PdNi2Sn4 in #12 was studied in DFT (r2SCAN), where its unit cell volume equals 262.2 Å³ and its number of atoms in the cell equals 14.
Within HSEsol, CuZn2Te2I in #156 is found to have a unit-cell volume (Z = 1) of 166.3 Å³.
Within PET-MAD-S 1.6 (machine-learned potential), ordered Sn3.5Ge1.5Pb in #156 is found to have a volume of the conventional unit cell (12 atoms) of 398.7 Å³ and a volume per atom of 33.23 Å³.
CsOsF6 in #166 was studied in hybrid DFT (HSE06), where its unit cell volume (hexagonal axes, Z = 3) equals 469.2 Å³.